Calculated properties

- RbYCdCl6 (space group P-31c, trigonal): hybrid DFT (HSE06) calculated least direct gap 5.72 eV, calculated band gap with spin-orbit coupling 5.70 eV
- Ag2BeSnS4 (space group I-4, tetragonal), n-type carriers: HSE06 + SOC Seebeck coefficient at 900 K (doping 1e+18 per cm³) -457 μV/K, Seebeck coefficient at 900 K (doping 1e+19 per cm³) -264 μV/K, Seebeck coefficient at 900 K (doping 1e+20 per cm³) -111 μV/K
- melt-quenched amorphous La18.18Si18.18O63.64, Al_Si, avg. over sites: hybrid DFT (HSE06) (remark: this method failed its lab check; a learned potential made the glass; the carrier often lies away from the defect) transition level above valence band (0/-1) 1.26 eV, transition level below conduction band (0/-1) 4.57 eV
- bilayer with MoSTe on top of MoTe2: r²SCAN+rVV10 binding energy 17.42 meV/Å², spacing 3.937 Å, interface dipole -0.055 eV